Simulation summary

| compound | space group | theory | average energy of a set of vacancies [eV] |
|---|---|---|---|
| Mn2Fe7 | P-3m1 | r2SCAN | 1.11 |
| TiW7 | Im-3m | r2SCAN | 4.02 |